DFT results

Task: estimate the r²SCAN+rVV10 result for Pt₃Se₂ (P6̄2m).
Answer: unit cell volume (5 atoms) 93.70 Å³

Q: What does MEAM (force field) give for fcc Fe (Fm-3m) (remark: not the ground state)?
A: The unit cell volume is 47.13 Å³ and the number of atoms in the cell is 4.

Task: estimate the r²SCAN+rVV10 result for Au₃Ba₄CsSb₂ (R3m).
Answer: unit cell volume (hexagonal axes, Z = 3) 1046 Å³

Task: estimate the revTPSS result for AlH₃ (R3̄c).
Answer: unit cell volume (hexagonal axes) 192.0 Å³ and number of atoms in the cell 24

Task: estimate the r²SCAN+rVV10 result for Bi₂Ca₂Ra (Pnma).
Answer: unit cell volume (20 atoms) 835.8 Å³

Q: What does HSE06 hybrid DFT give for TiAu4 (Pnma)?
A: The unit cell volume (20 atoms) is 338.4 Å³.

Q: What does r2SCAN meta-GGA give for Cu₂Ga₂HfMg (P3̄m1)?
A: The unit cell volume (Z = 1) is 95.63 Å³.

Q: What does SevenNet-l3i5 (machine-learned potential) give for InN₆Sc₄Y (C2)?
A: The unit cell volume is 297.2 Å³ and the number of atoms in the cell is 24.

Task: estimate the vdW-DF2 result for MoS₆Sn₂ (P3̄1m).
Answer: unit cell volume (9 atoms) 220.8 Å³

Task: estimate the HSE06 hybrid DFT result for AlEr₂Ni₂ (Immm).
Answer: unit cell volume 182.8 Å³, number of atoms in the cell 10 and volume per atom 18.28 Å³

Q: What does r2SCAN meta-GGA give for AlCNSi (Pmc2₁)?
A: The unit cell volume (8 atoms) is 83.28 Å³.

Q: What does r2SCAN meta-GGA give for BaSiZn (P6₃/mmc)?
A: The unit cell volume is 161.0 Å³ and the number of formula units Z is 2.

Task: estimate the LDA+U result for Ba₂NiO₆Pt (P3m1) (remark: doubtful).
Answer: unit cell volume 136.1 Å³ and number of formula units Z 1

Task: estimate the r2SCAN meta-GGA result for Ag₃Li₃Sn₂ (Pmm2).
Answer: unit cell volume 143.7 Å³ and number of formula units Z 1

Task: estimate the PET-OMAD-S (machine-learned potential) result for Al₃BP₄ (Pmm2).
Answer: unit cell volume 143.6 Å³, number of atoms in the cell 8 and volume per atom 17.95 Å³

Q: What does SevenNet-0 (machine-learned potential) give for N₂OSi₂ (Cmc2₁)?
A: The unit cell volume (Z = 4) is 243.6 Å³.

Q: What does r2SCAN meta-GGA give for V5Al2H3 (R-3m)?
A: The unit cell volume (hexagonal axes, Z = 3) is 306.0 Å³.

Q: What does DFT (PBEsol) give for PbSn₄ (I4/m)?
A: The unit cell volume (Z = 2) is 272.7 Å³.

Task: estimate the DFT (PBEsol) result for TiNi2Al9 (P-1).
Answer: unit cell volume 174.6 Å³, number of formula units Z 1 and volume per atom 14.55 Å³

Task: estimate the DFT (PBEsol) result for Ba₂NbO₆Ti (P4/mmm).
Answer: unit cell volume 130.4 Å³ and number of atoms in the cell 10

Task: estimate the DFT (PBEsol) result for K3CuC4N4 (R3c).
Answer: unit cell volume (hexagonal axes, Z = 6) 1367 Å³

Q: What does MACE-MPA-0 (machine-learned potential) give for AlGaRh₄Sn₂ (Pmmm)?
A: The unit cell volume is 123.8 Å³, the number of atoms in the cell is 8 and the volume per atom is 15.47 Å³.

Task: estimate the r2SCAN meta-GGA result for lacunar spinel AlS₈V₄ (F4̄3m).
Answer: unit cell volume (52 atoms) 912.6 Å³ and volume per atom 17.55 Å³

Task: estimate the DFT (PBEsol) result for chalcopyrite InLiTe₂.
Answer: unit cell volume (16 atoms) 518.8 Å³ and volume per atom 32.43 Å³